Q: What does DFT (r2SCAN) give for dilute-limit O incorporation in Ta2Sc4C5 (P2/m, no. 10)?
A: The E_sol(O_C) is -7.48 eV, the ΔH_sol(O on C site) at saturation is -0.63 eV and the misfit volume of substitutional oxygen on the carbon sublattice is -3.4 Å³.